Calculated properties

According to r2SCAN, Na3Sm3HfS8 [R-3m] has an electron density-of-states effective mass of 0.70 m_0, a CB effective density of states at 300 K of 1.5e+19 cm⁻³, an energy separation to the next conduction band of 0.25 eV, a mh* of 1.2 m_0, a hole DOS mass mdh of 3.1 m_0 and an effective density of states in the valence band at 300 K of 1.3e+20 cm⁻³.
At the r2SCAN+U level, Bi2NiTiO6 [R3] shows an electron density-of-states effective mass of 1.2 m_0, a CB effective density of states at 300 K of 3.2e+19 cm⁻³, an energy separation to the next conduction band of the same spin of 0.24 eV, a mh* of 3.3 m_0, a hole DOS mass mdh of 11 m_0 and an effective density of states in the valence band at 300 K of 9.8e+20 cm⁻³.
According to r2SCAN, ZnScCrS4 [Imma] has an electron density-of-states effective mass of 0.51 m_0, a CB effective density of states at 300 K of 9e+18 cm⁻³, an energy separation to the next conduction band of the same spin of 0.25 eV, a mh* of 1.1 m_0, a hole DOS mass mdh of 3.0 m_0 and an effective density of states in the valence band at 300 K of 1.3e+20 cm⁻³.
At the r2SCAN+rVV10 level, C16H14BrNO2 [P2_1] shows an electron density-of-states effective mass of 4.7 m_0, a CB effective density of states at 300 K of 2.6e+20 cm⁻³, an energy separation to the next conduction band of 0.26 eV, a mh* of 42 m_0, a hole DOS mass mdh of 16 m_0 and an effective density of states in the valence band at 300 K of 1.7e+21 cm⁻³.
According to r2SCAN, NaLi3Pa2Se6 [C2/m] has an electron density-of-states effective mass of 4.5 m_0, a CB effective density of states at 300 K of 2.4e+20 cm⁻³, an energy separation to the next conduction band of the same spin of 0.01 eV, a hole DOS mass mdh of 22 m_0, an effective density of states in the valence band at 300 K of 2.5e+21 cm⁻³ and an energy separation to the next valence band of the same spin of 0.05 eV.
At the r2SCAN+rVV10 level, C13H12ClN3O4 [C2/c] shows an electron density-of-states effective mass of 9.7 m_0, a CB effective density of states at 300 K of 7.6e+20 cm⁻³, an energy separation to the next conduction band of 0.21 eV, a mh* of 4.1 m_0, a hole DOS mass mdh of 6.1 m_0 and an effective density of states in the valence band at 300 K of 3.8e+20 cm⁻³.
At the r2SCAN level, scheelite-type YAsO4 [I41/a] shows an electron density-of-states effective mass of 0.53 m_0, a CB effective density of states at 300 K of 9.7e+18 cm⁻³, an energy separation to the next conduction band of 1.29 eV, a mh* of 3.7 m_0, a hole DOS mass mdh of 7.8 m_0 and an effective density of states in the valence band at 300 K of 5.5e+20 cm⁻³.
According to r2SCAN, NaSm3SiS7 [P6_3] has an electron density-of-states effective mass of 1.6 m_0, a CB effective density of states at 300 K of 4.9e+19 cm⁻³, an energy separation to the next conduction band of 0.45 eV, a mh* of 2.1 m_0, a hole DOS mass mdh of 2.7 m_0 and an effective density of states in the valence band at 300 K of 1.1e+20 cm⁻³.
According to r2SCAN, KNaPaF6 [P-3] has an electron density-of-states effective mass of 40 m_0, a CB effective density of states at 300 K of 6.3e+21 cm⁻³, an energy separation to the next conduction band of the same spin of 0.11 eV, a hole DOS mass mdh of 38 m_0 and an effective density of states in the valence band at 300 K of 5.9e+21 cm⁻³.
At the r2SCAN level, Ba3Te2O9 [R-3c] shows an electron density-of-states effective mass of 0.47 m_0, a CB effective density of states at 300 K of 8e+18 cm⁻³, an energy separation to the next conduction band of 0.80 eV, a mh* of 2.8 m_0, a hole DOS mass mdh of 2.5 m_0 and an effective density of states in the valence band at 300 K of 9.8e+19 cm⁻³.
At the r2SCAN level, Tm2S3 (thulium(III) sulfide) [Pnma] shows an electron density-of-states effective mass of 0.45 m_0, a CB effective density of states at 300 K of 7.6e+18 cm⁻³, an energy separation to the next conduction band of 0.92 eV, a mh* of 0.73 m_0, a hole DOS mass mdh of 0.81 m_0 and an effective density of states in the valence band at 300 K of 1.8e+19 cm⁻³.
At the r2SCAN+U+rVV10 level, RbMnI3 [P-1] shows an electron density-of-states effective mass of 8.6 m_0, a CB effective density of states at 300 K of 6.4e+20 cm⁻³, an energy separation to the next conduction band of the same spin of 0.00 eV, a mh* of 6.6 m_0, a hole DOS mass mdh of 5.9 m_0 and an effective density of states in the valence band at 300 K of 3.6e+20 cm⁻³.